Calculated properties

Q: What does the study of adsorption in HSE06 (starting from r2SCAN's structures) give for BeP2(11-1) surface (space group C2/c)?
A: The HSE06 adsorption energy of O is -0.25 eV, the HSE06 adsorption energy of S is -0.02 eV and the ΔΔE_ads(O − S) from HSE06 hybrid DFT is -0.22 eV.

Q: What does r2SCAN+U give for CoAuO2 (space group P63/mmc)?
A: The pressure derivative of the band gap is -2.1 meV/GPa, the calculated change in band gap per unit volumetric strain is 0.45 eV, the calculated dE_g^dir/d ln V is -1.01 eV and the bulk modulus is 209 GPa.